Computed values

ScMg2Au3 (space group P-3m1), (10-14) surface by DFT (r2SCAN) => surface energy 1.0 J/m2
(101)-oriented AlNaSe2 surface (space group I-42d), alt. termination by DFT (r2SCAN) (remark: perhaps lowered by a distortion) => surface energy 0.5 J/m2
(103)-oriented Zn4Rh3Ni surface (space group P4/mmm), spin-restricted by DFT (r2SCAN) => surface energy 2.0 J/m2
(001)-oriented Hg3MgS4 surface (space group I-42m) by DFT (r2SCAN) => surface energy 0.2 J/m2
(102)-oriented CsI4 surface (space group P21/c), top layer I, then CsI by r²SCAN+rVV10 => surface energy 0.1 J/m2
(011)-oriented GaNiLa surface (space group P21/c), spin-restricted by DFT (r2SCAN) => surface energy 1.2 J/m2
(310)-oriented antiperovskite CdNi3C surface, spin-restricted by DFT (r2SCAN) => surface energy 1.8 J/m2
(010)-oriented ZnSnO2 surface (space group Pm), 11.9 Å thin film by vdW-DF2 (remark: doubtful: it includes the strain energy of another functional's geometry) => surface energy 0.4 J/m2
(112)-oriented perovskite GaLuO3 surface by DFT (r2SCAN) => surface energy 1.5 J/m2
C10H13O11Pr (space group P-1), (010) surface, ending in 2 H (out of H3O) over HO (out of H3O) and CH3 by r²SCAN+rVV10 => surface energy 0.2 J/m2
(100)-oriented Sc2ZnSe4 surface (space group Fd-3m) by DFT (r2SCAN) => surface energy 0.6 J/m2
(112)-oriented Nb3Sb2Te5 surface (space group P42/mnm) by DFT (r2SCAN) => surface energy 0.9 J/m2
(112)-oriented PdIr4OsTa2 surface (space group P4/mmm) by DFT (r2SCAN) => surface energy 2.7 J/m2
(001)-oriented GaZn2Rh4Zr surface (space group P4/mmm), top layer a half-occupied layer of ZnGa, then 2 Rh by DFT (r2SCAN) => surface energy 2.2 J/m2
Mg3TeSe2 (space group P-3m1), (12-32) surface by r²SCAN+rVV10 => surface energy 0.6 J/m2
(1-11)-oriented Cu13Pt2 surface (space group P-1) by DFT (r2SCAN) => surface energy 1.7 J/m2
(11-20)-oriented CuSmO2 surface (space group R-3m), 3.6 Å thin film by DFT-PBEsol => surface energy 0.8 J/m2
(201)-oriented Pt3Ta surface (space group P21/m) by DFT (r2SCAN) => surface energy 2.2 J/m2
(001)-oriented ScTiB2O6 surface (space group P21/c) by DFT (r2SCAN) => surface energy 1.0 J/m2
MnIr2 (space group Cm), (20-1) surface by DFT (r2SCAN) => surface energy 2.2 J/m2
(110)-oriented RhPrTe surface (space group F-43m) by DFT (r2SCAN) => surface energy 0.9 J/m2
(001)-oriented In2Sc3Se6 surface (space group C2/m) by r²SCAN+rVV10 => surface energy 0.2 J/m2
(113)-oriented AlNi6Ge surface (space group P4/mmm) by DFT (r2SCAN) => surface energy 2.1 J/m2
(100)-oriented Li2RbF3 surface (space group I4/mmm), 3.9 Å thin film by DFT (r2SCAN) => surface energy 0.5 J/m2
(100)-oriented Y2Sb surface (space group I4/mmm), 6.6 Å thin film by DFT (r2SCAN) => surface energy 0.9 J/m2
FeAsS (space group P21/c), (11-1) surface, no spin by r²SCAN+rVV10 => surface energy 1.8 J/m2
(010)-oriented AgAsSe surface (space group Pnma) by r²SCAN+rVV10 => surface energy 0.5 J/m2
(021)-oriented Sn2Y surface (space group Cmcm), top layer Sn, then Sn and Y by DFT (r2SCAN) => surface energy 0.9 J/m2
(1-10)-oriented Ta7AuBiLa7O32 surface (space group P1) by DFT (r2SCAN) (remark: may be polar) => surface energy 1.2 J/m2
(0001)-oriented RbGeIO6 surface (space group P312) by DFT (r2SCAN) (remark: may be polar) => surface energy 1.1 J/m2
(110)-oriented Pd6RhCoY8Sb8 surface (space group F-43m) by r²SCAN+rVV10 => surface energy 1.4 J/m2
ScCrO3 (scandium chromite) (space group Pnma), (100) face by r²SCAN+U => surface energy 1.9 J/m2